First-principles data

r2SCAN+rVV10 run on LiSb3O4Cl2 [Amm2], (102) surface plane finished: surface energy = 0.67 J/m²
r2SCAN+rVV10 with HSE06 band edges run on Ca4As3 [Pbam], Ge on As's site, site 4f at 0 0.5 0.12 (remark: further charges may be stable) finished: transition level above valence band (0/-1) = 0.14 eV, transition level below conduction band (0/-1) = 0.98 eV
r2SCAN meta-GGA run on Sr3Ga3Ge2TaO14 [P321] (remark: doubtful) finished: hole mass (harmonic mean over directions) = 3.286 m_e
r2SCAN+U run on NiWO4 [C2/m], at 600 K finished: lattice thermal conductivity within one 100 nm grain (a) = 2.3 W/(m K), lattice thermal conductivity within one 100 nm grain (b) = 2.1 W/(m K), lattice thermal conductivity within one 100 nm grain (c) = 2.4 W/(m K)